DFT results

With r²SCAN with HSE06 band edges, we obtain for interstitial B in RbNa2BO3 (Pmmn) (remark: further charges may be stable) an acceptor ionization energy (0/-1) of 4.69 eV. With r²SCAN with HSE06 band edges, we obtain for a H interstitial defect in Rb2ThF6 (P-62m, #189) an E(+1/-1) - E$_{VBM}$ of 5.93 eV and an E$_{CBM}$ - E(+1/-1) of 2.80 eV. Calculations on a Sc-on-Al antisite defect ($\mathrm{Sc_{Al}}$) in ScAlO$_{3}$ perovskite (Pnma) with r²SCAN with HSE06 band edges yield an acceptor ionization energy (0/-1) of 5.90 eV, an E$_{CBM}$ - E(0/-1) of 0.67 eV, an E(-1/-2) - E$_{VBM}$ of 6.25 eV and an E$_{CBM}$ - E(-1/-2) of 0.33 eV. With HSE06 hybrid DFT, we obtain for interstitial H in RbPt2S3 (R-3m) an E(+1/0) - E$_{VBM}$ of 0.85 eV, a donor ionization energy (+1/0) of 1.32 eV, an acceptor ionization energy (0/-1) of 1.68 eV and an E$_{CBM}$ - E(0/-1) of 0.49 eV. With r²SCAN with HSE06 band edges, we obtain for a Zn-on-S antisite defect ($\mathrm{Zn_{S}}$) in Mg$_{2}$ZnS$_{3}$ (Cc) (site 4a: 0.38 0.08 0.13) (remark: further charges may be stable) an acceptor ionization energy (0/-1) of 3.53 eV and an E$_{CBM}$ - E(0/-1) of 0.57 eV. With r²SCAN+rVV10 with HSE06 band edges, we obtain for F substituting for Se ($\mathrm{F_{Se}}$) in MgZnSe$_{2}$ (Pna2$_{1}$) (site 4a: 0.07 0.62 0.37) an E(+1/-1) - E$_{VBM}$ of 2.31 eV and an E$_{CBM}$ - E(+1/-1) of 0.81 eV. Calculations on a Sc vacancy ($\mathrm{V_{Sc}}$) in CaSc$_{2}$TiO$_{6}$ (R3) (site 3a: 0 0 0.72) with r²SCAN with HSE06 band edges (remark: further charges may be stable) yield an E(0/-3) - E$_{VBM}$ of 1.57 eV and an E$_{CBM}$ - E(0/-3) of 3.63 eV. Calculations on a Sn vacancy ($\mathrm{V_{Sn}}$) in Bi$_{12}$SnO$_{20}$ (I23) with HSE06 hybrid DFT yield an E(+1/-4) - E$_{VBM}$ of 1.44 eV and an E$_{CBM}$ - E(+1/-4) of 2.08 eV.